Compound & Space group & Theory & Result \\
\hline
barium manganese tetrafluoride & Cmc2_1 & PBEsol+U & static k value 11.6 \\
Y3AuIn3 & C2/m & DFT (r2SCAN) & formation energy -0.69 eV per atom \\
YAu3S3 & R-3 & r2SCAN+rVV10 & formation energy -0.71 eV per atom \\
ZnN2O2F4 & Pmmn & r2SCAN+rVV10 & theoretical electronic band gap 1.47 eV \\